Simulation summary

r²SCAN with HSE06 band edges run on Mg3BN3 (P4/mmm, no. 123), Li_Mg defect, Wyck. 2h, x/a = 0.5, y/b = 0.5, z/c = 0.26, allowed chemical potentials that minimize the defect's E_f (remark: further charges may be stable) finished: formation energy (EF = Eg/2) = 0.52 eV
r²SCAN with HSE06 band edges run on Na2Ta4O11 (R-3c), Na vacancy, in the growth that favours it most (remark: further charges may be stable) finished: formation energy (EF = Eg/2) = 0.31 eV
r²SCAN with HSE06 band edges run on tetragonal Zn2TiO4, Zn_Ti defect, at the allowed chemical potentials that minimize its formation energy finished: formation energy (EF = Eg/2) = 1.29 eV
r²SCAN with HSE06 band edges run on LaTaO4 (Cmc21, no. 36), Ta_La defect, at the allowed chemical potentials that minimize its formation energy (remark: The perfect crystal gains by a distortion that a defect or a carrier set off in another calculation, so it is probably unstable at 0 K, and these numbers are for the undistorted form) finished: formation energy (EF = Eg/2) = -2.10 eV
r²SCAN with HSE06 band edges run on Rb2In2(Te4O10)(TeO3)2 (P-1, no. 2), V_O defect, 2i site, fractional coordinates 0.27, 0.89, 0.15, growth regime where this defect forms most readily (remark: further charges may be stable) finished: formation energy (EF = Eg/2) = 1.50 eV
r²SCAN with HSE06 band edges run on 3C-SiC, Sb_Si defect, at the allowed chemical potentials that minimize its formation energy (remark: further charges may be stable) finished: formation energy (EF = Eg/2) = 2.54 eV
r²SCAN with HSE06 band edges run on Ga4SiO8 (C2/m, no. 12), N_O defect, 4i site, fractional coordinates 0.35, 0, 0.54, growth regime where this defect forms most readily finished: formation energy (EF = Eg/2) = 2.13 eV
r²SCAN with HSE06 band edges run on Sr5Ga6O14 (P21/c), F on O's site, site 4e at 0.11 0.72 0.91, in the growth that favours it most finished: formation energy (EF = Eg/2) = 0.40 eV
r²SCAN+rVV10 with HSE06 band edges run on SrCaTeSe (R3m), Te vacancy, in the growth that favours it most (remark: further charges may be stable) finished: formation energy (EF = Eg/2) = -0.24 eV
r²SCAN with HSE06 band edges run on CuBSeS (Cc), F on S's site, in the growth that favours it most (remark: further charges may be stable) finished: formation energy (EF = Eg/2) = 2.39 eV
r²SCAN+rVV10 with HSE06 band edges run on kesterite Ag2ZnSnTe4, Sr_Ag defect, 2c site (0, 0.5, 0.25), most favorable growth conditions for this defect finished: formation energy (EF = Eg/2) = 1.55 eV
r²SCAN with HSE06 band edges run on Cd3(AsO4)2 (P21/c, no. 14), Si_As defect, site 4e, (x, y, z) = (0.08, 0.64, 0.89), μ limit with the lowest defect E_form (remark: further charges may be stable) finished: formation energy (EF = Eg/2) = 1.46 eV
r²SCAN+rVV10 with HSE06 band edges run on Bi3AsTe6 (R3m), Bi vacancy, site 3a at 0 0 0.51, in the growth that favours it most finished: formation energy (EF = Eg/2) = 0.42 eV
r²SCAN with HSE06 band edges run on HfTiO4 (P-1), F on O's site, site 2i at 0.22 0.08 0.88, in the growth that favours it most finished: formation energy (EF = Eg/2) = -1.09 eV
r²SCAN with HSE06 band edges run on InAlP2 (I-42d), Sn on In's site, in the growth that favours it most (remark: further charges may be stable) finished: formation energy (EF = Eg/2) = 0.16 eV
r²SCAN+rVV10 with HSE06 band edges run on high-temperature GeSe2, As_Se defect, site 4e, (x, y, z) = (0.43, 0.17, 0.4), μ limit with the lowest defect E_form finished: formation energy (EF = Eg/2) = 1.06 eV
r²SCAN with HSE06 band edges run on MgSiO3 ilmenite, N_O defect, at the allowed chemical potentials that minimize its formation energy finished: formation energy (EF = Eg/2) = 1.87 eV
r²SCAN with HSE06 band edges run on Sr3Al3Ge2SbO14 (P321, no. 150), N_O defect, Wyckoff site 6g, x = 0.16, y = 0.7, z = 0.33, growth conditions minimizing the defect's E_form finished: formation energy (EF = Eg/2) = 3.40 eV
r²SCAN+rVV10 with HSE06 band edges run on BiSbTe3 (R3m, no. 160), Te_Bi defect, at the allowed chemical potentials that minimize its formation energy finished: formation energy (EF = Eg/2) = 0.57 eV
r²SCAN with HSE06 band edges run on Na2Sb4O7 (C2/c), N on O's site, site 8f at 0.21 0.32 0.04, in the growth that favours it most (remark: further charges may be stable) finished: formation energy (EF = Eg/2) = 2.28 eV
r²SCAN+rVV10 with HSE06 band edges run on NaPrTe2 (Fd-3m), interstitial Na, in the growth that favours it most finished: formation energy (EF = Eg/2) = -0.14 eV
r²SCAN with HSE06 band edges run on β-TaON (P21/c, no. 14), V_O defect, at the allowed chemical potentials that minimize its formation energy (remark: further charges may be stable) finished: formation energy (EF = Eg/2) = 0.25 eV
r²SCAN with HSE06 band edges run on WO3 (P-421m, no. 113), H_i defect, at the allowed chemical potentials that minimize its formation energy (remark: The perfect crystal gains by a distortion that a defect or a carrier set off in another calculation, so it is probably unstable at 0 K, and these numbers are for the undistorted form) finished: formation energy (EF = Eg/2) = -1.04 eV
r²SCAN with HSE06 band edges run on dolomite CaMg(CO3)2, V_Mg defect, at the allowed chemical potentials that minimize its formation energy (remark: further charges may be stable) finished: formation energy (EF = Eg/2) = 0.43 eV
r²SCAN with HSE06 band edges run on AlN, Cl_i defect, at the allowed chemical potentials that minimize its formation energy finished: formation energy (EF = Eg/2) = 9.05 eV
r²SCAN with HSE06 band edges run on tetragonal BaMoO4, V_Mo defect, at the allowed chemical potentials that minimize its formation energy finished: formation energy (EF = Eg/2) = 4.75 eV
r²SCAN with HSE06 band edges run on Hf3SnO8 (P2, no. 3), Pm_Hf defect, 1c site (0.5, 0.5, 0), most favorable growth conditions for this defect finished: formation energy (EF = Eg/2) = 1.06 eV
r²SCAN with HSE06 band edges run on CaAlSiO4F (C2/c, no. 15), V_Al defect, at the allowed chemical potentials that minimize its formation energy (remark: further charges may be stable) finished: formation energy (EF = Eg/2) = 2.14 eV
r²SCAN with HSE06 band edges run on yavapaiite-type BaGe(PO4)2 (C2/m, no. 12), O_i defect, at the allowed chemical potentials that minimize its formation energy (remark: further charges may be stable) finished: formation energy (EF = Eg/2) = 3.19 eV
r²SCAN with HSE06 band edges run on CsPbAsO4 (P21/m, no. 11), Mo_As defect, at the allowed chemical potentials that minimize its formation energy (remark: further charges may be stable) finished: formation energy (EF = Eg/2) = 0.51 eV
r²SCAN with HSE06 band edges run on 2H-YCuO2 (P63/mmc, no. 194), Cl_O defect, at the allowed chemical potentials that minimize its formation energy finished: formation energy (EF = Eg/2) = 2.59 eV
r²SCAN with HSE06 band edges run on CaCN2 (R-3m, no. 166), Na_Ca defect, at the allowed chemical potentials that minimize its formation energy (remark: further charges may be stable) finished: formation energy (EF = Eg/2) = 0.85 eV